chalcopyrite zinc silicon diarsenide (I-42d, #122) was studied in r²SCAN, where its unit-cell volume (16 atoms) equals 343.4 Å³.
Within PET-OMat-S (machine-learned potential), Ta2Nb3As5 (C2/m) is found to have a unit cell volume of 380.3 Å³ and a number of atoms in the cell of 20.
Ga4NPAs2 (I-4) was studied in GFN1-xTB (tight binding), where its volume of the unit cell (Z = 2) equals 324.5 Å³ and its volume per atom equals 20.28 Å³.
Within r²SCAN, Rb2WClI5 (I4mm, #107) is found to have a conventional cell volume of 712.5 Å³, a number of formula units Z of 2 and a volume per atom of 39.58 Å³.